Computed values

At the HSE06+D3 level, Si2SSe3 (C2/m) (C2/m order with 50% unlike pairs) shows an energy relative to the Cm ordering of 0.162 meV/atom.